DFT results

PtSi<sub>3</sub>P<sub>2</sub> in P1 | HSE06 with spin–orbit coupling | undoped conductivity over relaxation time (600 K) 0.00027 ×10¹⁸ per Ω m s | undoped conductivity over relaxation time (900 K) 0.014 ×10¹⁸ per Ω m s
MgHg2Se2S in Cmc21 | r2SCAN with spin–orbit coupling (remark: The undoped crystal's own electrons and holes change the coefficient by 10 μV/K or more up to 10¹⁸ per cm³ at 900 K, and the second set's often at heavier doping and lower temperature too. Those values hang on the gap, and on giving electrons and holes the same relaxation time. r2SCAN usually makes a gap too narrow. HSE06 gives these bands a gap of 1.21 eV) | undoped conductivity over relaxation time (600 K) 0.0025 ×10¹⁸ per Ω m s | undoped conductivity over relaxation time (900 K) 0.056 ×10¹⁸ per Ω m s
ST12 germanium | r2SCAN with spin–orbit coupling (remark: The undoped crystal's own electrons and holes change the coefficient by 10 μV/K or more up to 10¹⁸ per cm³ at 600 K and up to 10¹⁹ at 900 K, and the second set's often at heavier doping and lower temperature too. Those values hang on the gap, and on giving electrons and holes the same relaxation time. r2SCAN usually makes a gap too narrow. HSE06 gives these bands a gap of 0.93 eV) | undoped conductivity over relaxation time (a, 600 K) 0.016 ×10¹⁸ per Ω m s | undoped conductivity over relaxation time (a, 900 K) 0.27 ×10¹⁸ per Ω m s | undoped conductivity over relaxation time (c, 600 K) 0.010 ×10¹⁸ per Ω m s | undoped conductivity over relaxation time (c, 900 K) 0.19 ×10¹⁸ per Ω m s
Ga<sub>2</sub>Se<sub>5</sub> in I4/m | r2SCAN with spin–orbit coupling | undoped conductivity over relaxation time (a, 900 K) 0.00028 ×10¹⁸ per Ω m s | undoped conductivity over relaxation time (c, 900 K) 0.00012 ×10¹⁸ per Ω m s
Ba2AlTe4 in P21/m | r2SCAN with spin–orbit coupling (remark: The undoped crystal's own electrons and holes change the coefficient by 10 μV/K or more up to 10²⁰ per cm³ at 300 K, up to 10²¹ at 600 K and up to 10²¹ at 900 K, and the second set's often at heavier doping and lower temperature too. Those values, of which some even have their sign reversed, hang on the overlap, and on giving electrons and holes the same relaxation time. r2SCAN can close a real gap. HSE06 gives these bands no gap) | undoped conductivity over relaxation time (best conducting, 300 K) 530 ×10¹⁸ per Ω m s | undoped conductivity over relaxation time (best conducting, 600 K) 540 ×10¹⁸ per Ω m s | undoped conductivity over relaxation time (best conducting, 900 K) 530 ×10¹⁸ per Ω m s | undoped conductivity over relaxation time (second, 300 K) 0.20 ×10¹⁸ per Ω m s | undoped conductivity over relaxation time (second, 600 K) 0.20 ×10¹⁸ per Ω m s | undoped conductivity over relaxation time (second, 900 K) 0.21 ×10¹⁸ per Ω m s
Ba<sub>8</sub>Bi<sub>4</sub>H<sub>2</sub>O in I4/mmm | r2SCAN with spin–orbit coupling (remark: The undoped crystal's own electrons and holes change the coefficient by 10 μV/K or more up to 10¹⁸ per cm³ at 600 K and up to 10¹⁹ at 900 K, and the second set's often at heavier doping and lower temperature too. Those values hang on the gap, and on giving electrons and holes the same relaxation time. r2SCAN usually makes a gap too narrow) | undoped conductivity over relaxation time (300 K) 0.0011 ×10¹⁸ per Ω m s | undoped conductivity over relaxation time (600 K) 0.091 ×10¹⁸ per Ω m s | undoped conductivity over relaxation time (900 K) 0.52 ×10¹⁸ per Ω m s
Ag<sub>2</sub>Sc<sub>2</sub>HfS<sub>6</sub> in P-31m | r2SCAN with spin–orbit coupling (remark: The undoped crystal's own electrons and holes change the coefficient by 10 μV/K or more up to 10¹⁸ per cm³ at 900 K, and the second set's often at heavier doping and lower temperature too. Those values hang on the gap, and on giving electrons and holes the same relaxation time. r2SCAN usually makes a gap too narrow. HSE06 gives these bands a gap of 1.82 eV) | undoped conductivity over relaxation time (a, 600 K) 8.9e-05 ×10¹⁸ per Ω m s | undoped conductivity over relaxation time (a, 900 K) 0.0092 ×10¹⁸ per Ω m s | undoped conductivity over relaxation time (c, 600 K) 0.00011 ×10¹⁸ per Ω m s | undoped conductivity over relaxation time (c, 900 K) 0.011 ×10¹⁸ per Ω m s
Cu<sub>2</sub>SiO<sub>3</sub> in Imm2 | r2SCAN with spin–orbit coupling (remark: The undoped crystal's own electrons and holes change the coefficient by 10 μV/K or more up to 10¹⁸ per cm³ at 600 K and up to 10¹⁹ at 900 K, and the second set's often at heavier doping and lower temperature too. Those values, of which some even have their sign reversed, hang on the gap, and on giving electrons and holes the same relaxation time. r2SCAN usually makes a gap too narrow. HSE06 gives these bands a gap of 2.34 eV; The holes are so heavy that they may hop rather than move in bands, which the calculation assumes) | undoped conductivity over relaxation time (600 K) 0.0015 ×10¹⁸ per Ω m s | undoped conductivity over relaxation time (900 K) 0.057 ×10¹⁸ per Ω m s
TeSe<sub>2</sub> in P-3m1 | HSE06 with spin–orbit coupling | undoped conductivity over relaxation time (300 K) 0.055 ×10¹⁸ per Ω m s | undoped conductivity over relaxation time (600 K) 0.77 ×10¹⁸ per Ω m s | undoped conductivity over relaxation time (900 K) 2.4 ×10¹⁸ per Ω m s
K<sub>3</sub>BaCu<sub>7</sub>S<sub>6</sub> in C2/m | r2SCAN with spin–orbit coupling (remark: The undoped crystal's own electrons and holes change the coefficient by 10 μV/K or more up to 10¹⁸ per cm³ at 300 K, up to 10¹⁹ at 600 K and up to 10²⁰ at 900 K, and the second set's often at heavier doping and lower temperature too. Those values, of which some even have their sign reversed, hang on the gap, and on giving electrons and holes the same relaxation time. r2SCAN usually makes a gap too narrow. HSE06 gives these bands a gap of 1.12 eV) | undoped conductivity over relaxation time (300 K) 0.0071 ×10¹⁸ per Ω m s | undoped conductivity over relaxation time (600 K) 0.38 ×10¹⁸ per Ω m s | undoped conductivity over relaxation time (900 K) 1.7 ×10¹⁸ per Ω m s
CdAsP in I2<sub>1</sub>2<sub>1</sub>2<sub>1</sub> | r2SCAN with spin–orbit coupling (remark: The undoped crystal's own electrons and holes change the coefficient by 10 μV/K or more up to 10¹⁸ per cm³ at 900 K, and the second set's often at heavier doping and lower temperature too. Those values hang on the gap, and on giving electrons and holes the same relaxation time. r2SCAN usually makes a gap too narrow. HSE06 gives these bands a gap of 1.16 eV) | undoped conductivity over relaxation time (600 K) 0.0020 ×10¹⁸ per Ω m s | undoped conductivity over relaxation time (900 K) 0.057 ×10¹⁸ per Ω m s
cuprous oxide in P2<sub>1</sub>/m | r2SCAN with spin–orbit coupling (remark: The undoped crystal's own electrons and holes change the coefficient by 10 μV/K or more up to 10²⁰ per cm³ at 300 K, up to 10²⁰ at 600 K and up to 10²¹ at 900 K, and the second set's often at heavier doping and lower temperature too. Those values, of which some even have their sign reversed, hang on the overlap, and on giving electrons and holes the same relaxation time. r2SCAN can close a real gap. HSE06 gives these bands a gap of 0.35 eV) | undoped conductivity over relaxation time (300 K) 12 ×10¹⁸ per Ω m s | undoped conductivity over relaxation time (600 K) 13 ×10¹⁸ per Ω m s | undoped conductivity over relaxation time (900 K) 15 ×10¹⁸ per Ω m s
P-phase copper(I) tetrathiomolybdate | HSE06 with spin–orbit coupling | undoped conductivity over relaxation time (a, 900 K) 0.00014 ×10¹⁸ per Ω m s | undoped conductivity over relaxation time (c, 900 K) 0.00017 ×10¹⁸ per Ω m s
AlGeTe<sub>3</sub> in P-31m | HSE06 with spin–orbit coupling | undoped conductivity over relaxation time (a, 900 K) 0.0022 ×10¹⁸ per Ω m s | undoped conductivity over relaxation time (c, 900 K) 0.00095 ×10¹⁸ per Ω m s
BiRhTeO<sub>6</sub> in P-31c | r2SCAN with spin–orbit coupling (remark: The undoped crystal's own electrons and holes change the coefficient by 10 μV/K or more up to 10¹⁸ per cm³ at 900 K, and the second set's often at heavier doping and lower temperature too. Those values hang on the gap, and on giving electrons and holes the same relaxation time. r2SCAN usually makes a gap too narrow. HSE06 gives these bands a gap of 2.36 eV) | undoped conductivity over relaxation time (a, 600 K) 9.2e-05 ×10¹⁸ per Ω m s | undoped conductivity over relaxation time (a, 900 K) 0.0079 ×10¹⁸ per Ω m s | undoped conductivity over relaxation time (c, 600 K) 0.00014 ×10¹⁸ per Ω m s | undoped conductivity over relaxation time (c, 900 K) 0.012 ×10¹⁸ per Ω m s
NaBeSb in P6<sub>3</sub>/mmc | r2SCAN with spin–orbit coupling (remark: The undoped crystal's own electrons and holes change the coefficient by 10 μV/K or more up to 10¹⁸ per cm³ at 900 K, and the second set's often at heavier doping and lower temperature too. Those values hang on the gap, and on giving electrons and holes the same relaxation time. r2SCAN usually makes a gap too narrow. HSE06 gives these bands a gap of 1.27 eV) | undoped conductivity over relaxation time (600 K) 0.00059 ×10¹⁸ per Ω m s | undoped conductivity over relaxation time (900 K) 0.029 ×10¹⁸ per Ω m s